DFT results

Task: estimate the r2SCAN result for TaRu3 (I4/mmm).
Answer: colour CIELAB (L*) 83, colour CIELAB (a*) 0.00, colour CIELAB (b*) 1 and colour CIELAB (C*) 1